First-principles data

Calculations on ZrPm₂Cs₂S₆ (No. 12) with r²SCAN+rVV10 (remark: 4f levels left out) yield a formation energy relative to the convex hull of 25 meV per atom and a ρ of 4.10 g/cm³.
With r²SCAN+U+rVV10, we obtain for TlMoH2Br8 (P-1) a formation energy relative to the convex hull of 92 meV per atom, a ρ of 4.64 g/cm³ and a formation energy with SOC of -0.474 eV/atom.
With r²SCAN+rVV10, we obtain for C₃HO₆Tb (No. 62) (remark: 4f levels left out) a formation energy relative to the convex hull of 73 meV per atom and a ρ of 4.04 g/cm³.
Calculations on LaAuOS (Cmme) with DFT-r2SCAN yield a formation energy relative to the convex hull of 0.0 meV per atom, a cohesive energy of 5.50 eV/atom, a ρ of 8.16 g/cm³ and a formation energy with SOC of -2.207 eV/atom.
Calculations on PaRb₃O₄ (No. 65) with DFT-r2SCAN yield a formation energy relative to the convex hull of 36 meV per atom, a cohesive energy of 5.09 eV/atom, a ρ of 5.62 g/cm³ and a formation energy with SOC of -2.599 eV/atom.
With DFT-r2SCAN, we obtain for Sc₃Se₄O₁₂F (No. 173) a formation energy relative to the convex hull of 1 meV per atom, a cohesive energy of 4.95 eV/atom and a ρ of 4.01 g/cm³.
With DFT-r2SCAN, we obtain for NbGa₃Ra₃Si₂O₁₄ (No. 150) a formation energy relative to the convex hull of 0.0 meV per atom, a cohesive energy of 5.80 eV/atom, a ρ of 6.13 g/cm³ and a formation energy with SOC of -2.827 eV/atom.
Calculations on KTP-type RbSnO₅As with DFT-r2SCAN yield a formation energy relative to the convex hull of 0.0 meV per atom, a cohesive energy of 4.41 eV/atom, a ρ of 4.68 g/cm³ and a formation energy with SOC of -1.774 eV/atom.